* SrCaSn2TeS3 (space group Pm): PBEsol (remark: doubtful: the cells may differ in a second way, such as a distortion that only some of them made, so their differences needn't come from the stated change) direction-averaged optical dielectric constant 8.948